Simulation summary

r²SCAN predicts that Cu3GeSe2S2 (Fmm2) has an unscreened free-carrier plasma energy ħω_p of 2.87 eV, a minimum unscreened ħω_p over polarizations of 2.66 eV, a lowest bulk plasmon energy of 1.41 eV, an above-plasmon transparency window width of 0.15 eV, an opaque-surface solar absorptance α_sol of 69 % and a visible light transmission (VLT) through a 10 nm film of 62 %.
r²SCAN predicts that Zr2GaC (R-3m) has an unscreened free-carrier plasma energy ħω_p of 4.22 eV, a minimum unscreened ħω_p over polarizations of 2.77 eV, an opaque-surface solar absorptance α_sol of 48 %, a visible light transmission (VLT) through a 10 nm film of 26 % and a mean interband ε″ (800–2500 nm) of 22.
r²SCAN gives cubic CaPdCu4 (F-43m, No. 216) an unscreened free-carrier plasma energy ħω_p of 4.98 eV, a lowest bulk plasmon energy of 9.08 eV, an interband absorption edge of 0.40 eV, a localized surface plasmon resonance quality factor −ε1/ε2 at 633 nm of 0.52, an opaque-surface solar absorptance α_sol of 33 % and a visible light transmission (VLT) through a 10 nm film of 30 %.
r²SCAN predicts that tetragonal Mg6PtGa (I4/mmm, No. 139) has an unscreened free-carrier plasma energy ħω_p of 6.44 eV, a minimum unscreened ħω_p over polarizations of 4.76 eV, a lowest bulk plasmon energy of 11.97 eV, a localized surface plasmon resonance quality factor −ε1/ε2 at 633 nm of 1.5, an opaque-surface solar absorptance α_sol of 19 % and a visible light transmission (VLT) through a 10 nm film of 21 %.